Calculations on Pt2GaSn (P-6m2) with r²SCAN yield a field gradient Vzz (Ga) of 3.92 ×10²¹ V/m², a field gradient's asymmetry (Ga) of 0.00, a quadrupole coupling size (Ga) of 16.2 MHz, a highest NQR line (Ga) of 8.10 MHz, a field gradient Vzz (Sn) of 6.24 ×10²¹ V/m² and a field gradient's asymmetry (Sn) of 0.00. Calculations on Sc5Ag2 (Ibam) with r²SCAN yield a nearest neighbours (Sc–Ag) of 2.70 Å.